DFT results

At the r²SCAN level, Co3Ni3Ir (P63/m) shows a unit cell volume of 158.2 Å³ and a number of formula units Z of 2. At the GGA-PBEsol level, orthorhombic Ga₂ZnPt₃Zr₃ (Amm2) shows a unit cell volume (Z = 2) of 308.9 Å³ and a volume per atom of 17.16 Å³. According to GGA-PBEsol, alpha-Ga₂O₃ (R3̄c) has a unit cell volume (hexagonal axes) of 292.1 Å³ and a number of formula units Z of 6. According to GGA-PBEsol, monoclinic Pt₂K₂RbCsTe₄ (C2) has a unit cell volume of 677.3 Å³ and a number of atoms in the cell of 20. At the optB88-vdW level, orthorhombic CoScC₂ (Amm2) shows a unit cell volume of 84.32 Å³, a number of atoms in the cell of 8 and a volume per atom of 10.54 Å³. According to r2SCAN+D4, B2 ScAl (Pm-3m) has a unit cell volume (Z = 1) of 37.88 Å³. According to HSE, rhombohedral PtRu (R3̄m) has a unit cell volume (hexagonal axes, Z = 6) of 170.6 Å³ and a volume per atom of 14.22 Å³. According to optB86b-vdW, triclinic SeOF₂ (P1) has a unit cell volume of 66.19 Å³, a number of atoms in the cell of 4 and a volume per atom of 16.55 Å³. At the r²SCAN level, orthorhombic Fe₄Ba₂AsP₃ (Amm2) shows a unit cell volume of 397.6 Å³ and a number of atoms in the cell of 20. At the GGA-PBEsol level, ScIn2N3 (Immm) shows a unit cell volume of 145.8 Å³ and a number of formula units Z of 2. At the r2SCAN+rVV10 level, orthorhombic TiZnCa₂O₅ (Pnma) shows a unit cell volume of 441.4 Å³ and a number of atoms in the cell of 36. According to r2SCAN+U, TlMoF6 (C2/m) has a unit cell volume of 265.8 Å³, a number of atoms in the cell of 16 and a volume per atom of 16.61 Å³. According to BEEF-vdW, tetragonal CoNb₂ (I4/mcm) has a unit cell volume (12 atoms) of 187.8 Å³. At the B3LYP level, Al₅Y₃O₁₂ garnet shows a unit cell volume (160 atoms) of 1763 Å³. At the PET-MAD-S 1.6 (machine-learned potential) level, tetragonal Ga₃AgBa (I4̄m2) shows a unit cell volume (10 atoms) of 226.9 Å³ and a volume per atom of 22.69 Å³. According to r2SCAN+D3(BJ), InGa3Te3S (Cm) has a unit cell volume (16 atoms) of 470.6 Å³ and a volume per atom of 29.41 Å³. According to MACE-MPA-0 (machine-learned potential), cubic Rh₂CrO₄ (Fd3̄m) has a unit cell volume (56 atoms) of 662.1 Å³ and a volume per atom of 11.82 Å³. According to r²SCAN, YGa3N4 (Pmm2) has a unit cell volume (8 atoms) of 102.8 Å³. At the PBE+U level, monoclinic NbCrCaO₅ (C2/c) shows a unit cell volume (Z = 4) of 440.6 Å³. According to GGA-PBEsol, RuIrSi4 (P4/mmm) has a unit cell volume (6 atoms) of 90.24 Å³. According to DFT-LDA, rhombohedral SnPb₃MgTe₅ (R3m) has a unit cell volume (hexagonal axes) of 917.1 Å³ and a number of formula units Z of 3. At the MACE-MPA-0+D3(BJ) (machine-learned potential) level, Sr2MgB2O6 (C2/m) shows a unit cell volume of 252.6 Å³, a number of formula units Z of 2 and a volume per atom of 11.48 Å³. According to PET-OMat-S+D3(BJ) (machine-learned potential), CdGePAs (I212121) has a unit cell volume of 379.5 Å³ and a number of atoms in the cell of 16. At the r²SCAN level, zinc-blende BeTe shows a unit cell volume (Z = 4) of 181.0 Å³.